First-principles data

When Ta4CoSi (P4/mcc) is calculated with r2SCAN, the volume of the unit cell (Z = 2) is 189.3 Å³ and the volume per atom is 15.78 Å³.
We ran r2SCAN on Cu<sub>2</sub>MnSb (Fm-3m, cubic) and found that its conventional cell volume (Z = 4) is 247.6 Å³ and its volume per atom is 15.47 Å³.